Calculated properties

Ti₂Sn [P6₃/mmc, No. 194] by DFT-HSE06 -> unit cell volume (6 atoms) 107.5 Å³
In₂CCl₂ [P3̄m1, No. 164] by DFT (LDA) -> unit cell volume 92.64 Å³, number of formula units Z 1
CaLa₂GeO [P4/mmm, No. 123] by r2SCAN+rVV10 -> unit cell volume (Z = 1) 116.0 Å³, volume per atom 23.20 Å³
K₃ScOs₂O₉ [P3̄m1, No. 164] by DFT-r2SCAN -> unit cell volume 183.9 Å³, number of formula units Z 1
fcc Ni by DFT-r2SCAN -> unit cell volume 42.09 Å³, number of atoms in the cell 4
LaTi₇O₁₆ [Immm, No. 71] by r2SCANh -> unit cell volume 533.3 Å³, number of atoms in the cell 48, volume per atom 11.11 Å³
Ti₄GaIn [P6̄m2, No. 187] by DFT-r2SCAN -> unit cell volume 103.2 Å³, number of formula units Z 1, volume per atom 17.20 Å³
infinite-layer LaNiO₂ by vdW-DF2 -> unit cell volume (Z = 1) 57.16 Å³, volume per atom 14.29 Å³